## hexagonal N2SeSn2 (space group No. 194)
BEEF-vdW results
lowest zone-centre optic mode frequency (negative when imaginary): -45.33 cm⁻¹